DFT results

crystal & symmetry & system & theory & remark & result & experimental value \\
\hline
HfZr3Co4Pt4In4 & P-43m & spins up-up-down-down & PBEsol & - & mean density of states in a window of roughly ±0.4 eV centred on EF 0.691 states/eV per atom; largest atomic spin magnetic moment 1.298 μB & - \\
BiFe2PaO8 (bismuth iron protactinium oxide) & No. 119 & - & r2SCAN+U & - & 6s-projected electron count per Bi site in the occupied bands 1.2; centroid of the occupied Bi 6s PDOS (EF = 0) -9.34 eV; 6p-projected electron count per Bi site in the occupied bands 1.1; centroid of the occupied Bi 6p PDOS (EF = 0) -4.70 eV; 3d-projected electron count per Fe site in the occupied bands 5.7; centroid of the occupied Fe 3d PDOS (EF = 0) -5.42 eV & - \\
Cu2Hg0.25Co0.75SnS4 & I-42m & random alloy & r2SCAN & - & mean atomic volume 19.8 Å^3/atom & - \\
Sn4SI6 & C2/m & - & r2SCAN+rVV10 & - & hole DOS effective mass 1.3 m_0; 300 K effective density of valence-band states NV 3.5e+19 cm^-3; ΔE(VB1–VB2) 0.03 eV & - \\
(100)-oriented orthorhombic Sr2Ge surface & No. 62 & outermost layer Sr, subsurface Sr, from the bulk band edges & r2SCAN & - & CBM depth below vacuum 1.62 eV & - \\
AlAs0.625P0.375/Ge on Ge(110) & - & - & HSE06 + SOC & this method failed a lab check: barrier for electrons & electron barrier from AlAs0.625P0.375 into Ge 0.114 eV & - \\
(100)-oriented AgVP2O7 surface & No. 14 & outermost layer O, subsurface O and P, from the bulk band edges & HSE06 & - & VBM depth below vacuum 7.25 eV & - \\
Rb2PaI2Cl4 & No. 139 & - & r2SCAN+rVV10 & - & mean atomic volume 36.2 Å^3/atom & - \\
AgInTe2 (silver indium telluride) & No. 122 & - & DD-RSH-CAM & - & calculated minimum direct energy gap 1.089 eV & smallest direct gap = 1.12 eV (300 K, absorption) \\
C16H6F4N4 & P21/c & - & r2SCAN+rVV10 & - & average Bader volume of C 10.2 Å^3; average Bader volume of H 4.7 Å^3; average Bader volume of N 13.8 Å^3; average Bader volume of F 14.6 Å^3 & - \\
(100)-oriented intermetallic Pd4ZnAl3 surface & No. 139 & - & r2SCAN & - & electron work function 4.82 eV & - \\
Ni(VO)2(PO4)2·4H2O & No. 87 & - & r2SCAN+U & - & formation energy relative to the convex hull 0.0 meV atom⁻¹; mass per unit volume 2.92 g cm⁻³ & - \\
WNiP (tungsten nickel phosphide) & No. 189 & - & BEEF-vdW & - & mean density of states in a window of roughly ±0.4 eV centred on EF 0.613 states/eV per atom & - \\
intermetallic LaNiIrGa2 & No. 129 & - & r2SCAN & - & density of electronic states at εF 0.49 per eV per atom & - \\
AlAmTaO5 (aluminum americium tantalum oxide) & No. 15 & - & HSE06 & - & calculated min. direct gap 1.32 eV & - \\
ZrAl3-type Pd3In & No. 139 & - & r2SCAN & - & resistivity temperature coefficient α at room temperature 0.35 % per K; electrical resistivity at 77 K 1.6 micro-ohm cm; 8 nm wire resistivity at room temperature along the best of three axes 45 micro-ohm cm; current-weighted MFP at room temperature 37 nm; Drude scattering time τ at room temperature 54 fs; electronic contribution to the thermal conductivity at room temperature (Wiedemann–Franz law) 85 W m-1 K-1 & - \\